First-principles data

Calculations on a Sr_Si center in amorphous SiN1.333 (average over sites) with r²SCAN (remark: the same calculation in HSE06 failed its lab check in oxides; a learned potential made the glass) yield an acceptor ionization energy (0/-1) of 0.80 eV, a (-1/-2) defect level above the top of the valence band of 1.05 eV and a (0/-2) defect level above the top of the valence band of 0.93 eV. Calculations on a P_Si center in orthorhombic dicalcium silicide with HSE (remark: further charges may be stable) yield a (+1/0) defect level above the top of the valence band of 0.71 eV and a donor ionization energy (+1/0) of 0.00 eV. With HSE, we obtain for an O_i center in amorphous Sc2O3 (average over sites) (remark: this method failed its lab check; a learned potential made the glass) a (0/-2) defect level above the top of the valence band of 1.90 eV and a (0/-2) defect level below the bottom of the conduction band of 3.59 eV. With r2SCAN with HSE06 band edges, we obtain for a Vac_F center in BFN2Sr2 (space group Pnma, No. 62) a (+1/0) defect level above the top of the valence band of 2.24 eV, a donor ionization energy (+1/0) of 1.50 eV, an acceptor ionization energy (0/-1) of 3.56 eV and a (0/-1) defect level below the bottom of the conduction band of 0.18 eV. With r2SCAN with HSE06 band edges, we obtain for In on Ca's site in cotunnite-type CaH2 (space group Pnma) (remark: further charges may be stable) a (+1/-1) defect level above the top of the valence band of 2.42 eV and a (+1/-1) defect level below the bottom of the conduction band of 1.63 eV. Calculations on a nearest-neighbor F_S–O_S pair in molybdenite (molybdenum disulfide) (space group P63/mmc, No. 194) with HSE yield a (+1/0) defect level above the top of the valence band of 0.55 eV, a donor ionization energy (+1/0) of 0.89 eV, an acceptor ionization energy (0/-1) of 1.41 eV and a (0/-1) defect level below the bottom of the conduction band of 0.03 eV. With HSE, we obtain for a Ge_i center in BeGeN2 (space group I-42d, No. 122) a (+3/+2) defect level above the top of the valence band of 3.06 eV, a (+3/+2) defect level below the bottom of the conduction band of 1.40 eV, a (+2/0) defect level above the top of the valence band of 3.30 eV and a (+2/0) defect level below the bottom of the conduction band of 1.16 eV. Calculations on N on Se's site in Ag2Ga2TeSe3 (space group C2) (site 2b at 0 0.26 0.5) with r2SCAN+rVV10 with HSE06 band edges yield an acceptor ionization energy (0/-1) of 0.04 eV and a (0/-1) defect level below the bottom of the conduction band of 1.33 eV. Calculations on a nearest-neighbor C_P–Vac_P pair in indium phosphide with r²SCAN (remark: at or just beyond a band edge in HSE06) yield a (0/-2) defect level above the top of the valence band of 1.10 eV. Calculations on a F_O center in As2O9Zn4 (space group P21/c, No. 14) (Wyckoff 4e, x = 0.49, y = 0.17, z = 0.01) with HSE (remark: further charges may be stable) yield a (+1/0) defect level above the top of the valence band of 3.77 eV and a donor ionization energy (+1/0) of 0.04 eV. With r2SCAN+rVV10 with HSE06 band edges, we obtain for a Cd_Sn center in chalcopyrite cadmium tin arsenide (remark: further charges may be stable) a (-1/-2) defect level above the top of the valence band of 0.15 eV and a (-1/-2) defect level below the bottom of the conduction band of 0.13 eV. With DD-RSH-CAM, we obtain for a C_S center in zincblende zinc sulfide (remark: further charges may be stable) an acceptor ionization energy (0/-1) of 1.61 eV, a (0/-1) defect level below the bottom of the conduction band of 2.47 eV, a (-1/-2) defect level above the top of the valence band of 2.64 eV and a (-1/-2) defect level below the bottom of the conduction band of 1.44 eV. With r²SCAN, we obtain for a nearest-neighbor Ge_La–Zr_La pair in hexagonal lanthanum oxide (space group P-3m1, No. 164) (remark: Ge_La–Zr_La(0) has rearranged away from the named sites; the host may rearrange around Ge_La–Zr_La(0)) a (+2/0) defect level above the top of the valence band of 2.50 eV and a (0/-2) defect level above the top of the valence band of 3.65 eV. With HSE, we obtain for a Vac_In center in indium oxide (space group Pbcn, No. 60) a (-1/-3) defect level above the top of the valence band of 2.06 eV and a (-1/-3) defect level below the bottom of the conduction band of 0.41 eV. With r2SCAN with HSE06 band edges, we obtain for a Vac_Ag center in silver monofluorophosphate (space group C2/c, No. 15) (position 4a, x/a = 0, y/b = 0, z/c = 0) (remark: further charges may be stable) an acceptor ionization energy (0/-1) of 1.27 eV and a (0/-1) defect level below the bottom of the conduction band of 1.40 eV. With DD-RSH-CAM, we obtain for Si on B's site in NaBS2O8 (space group P2/c) a (+1/-1) defect level above the top of the valence band of 7.29 eV and a (+1/-1) defect level below the bottom of the conduction band of 4.48 eV. Calculations on a Vac_Si center in hexagonal diamond silicon with DD-RSH-CAM (remark: In silicon so small a cell misses the pairing of the vacancy's bonds, so +1 comes out stable, which it isn't, and in r2SCAN the levels were 0.4 eV off) yield an acceptor ionization energy (0/-1) of 0.42 eV, a (0/-1) defect level below the bottom of the conduction band of 0.49 eV, a (-1/-2) defect level above the top of the valence band of 0.70 eV and a (-1/-2) defect level below the bottom of the conduction band of 0.21 eV. With r2SCAN+rVV10 with HSE06 band edges, we obtain for a C_O center in palladium selenite (space group C2/m, No. 12) (on the 4i (0.11, 0, 0.87) site) an acceptor ionization energy (0/-1) of 1.30 eV and a (0/-1) defect level below the bottom of the conduction band of 0.89 eV. With HSE, we obtain for a Vac_F center in barium hexafluorosilicate (space group R-3m, No. 166) a (+1/0) defect level above the top of the valence band of 6.80 eV, a donor ionization energy (+1/0) of 3.36 eV, an acceptor ionization energy (0/-1) of 7.46 eV and a (0/-1) defect level below the bottom of the conduction band of 2.70 eV. With HSE, we obtain for a N_O center in cubic barium zirconate (space group Pm-3m, No. 221) a (+3/+2) defect level above the top of the valence band of 1.14 eV, a (+3/+2) defect level below the bottom of the conduction band of 3.55 eV, an acceptor ionization energy (0/-1) of 1.82 eV and a (0/-1) defect level below the bottom of the conduction band of 2.87 eV. With DD-RSH-CAM, we obtain for interstitial H in HfAs2O7 (space group P21/c) a (+1/-1) defect level above the top of the valence band of 5.98 eV and a (+1/-1) defect level below the bottom of the conduction band of 2.89 eV. Calculations on an Al_Ge center in As4Be2GeSi (space group I-4, No. 82) with HSE yield an acceptor ionization energy (0/-1) of 0.04 eV and a (0/-1) defect level below the bottom of the conduction band of 1.21 eV. With r2SCAN with HSE06 band edges, we obtain for an In_Hf center in ferroelectric orthorhombic hafnium oxide (remark: further charges may be stable) an acceptor ionization energy (0/-1) of 0.82 eV and a (0/-1) defect level below the bottom of the conduction band of 5.26 eV. Calculations on Al on Si's site in BaGeSi3O9 (space group P-6c2) with HSE (remark: further charges may be stable) yield an acceptor ionization energy (0/-1) of 1.08 eV and a (0/-1) defect level below the bottom of the conduction band of 4.91 eV.